First-principles data

Cs₃Bi (space group Fm-3m) | DFT-r2SCAN | density 4.91 g/cm³ | energy above competing phases -95 meV/atom | cohesive energy 1.58 eV/atom [observed: density 4.92 g/cm³ (β)]